When Co2ZnIn5 (space group Pnnm) is calculated with r2SCAN, the volume of the conventional unit cell (Z = 2) is 314.2 Å³.
We ran r2SCAN+U+rVV10 on HgMnGeO4 (space group Pnma) and found that its unit cell volume is 350.0 Å³ and its number of atoms in the cell is 28.
When LaAg5F8 (space group I-4m2, No. 119) is calculated with HSEsol, the unit cell volume is 420.6 Å³ and the number of atoms in the cell is 28.
When Mn2GaBi3 (space group P-4m2) is calculated with r2SCAN+rVV10, the conventional cell volume is 138.1 Å³ and the number of atoms in the cell is 6.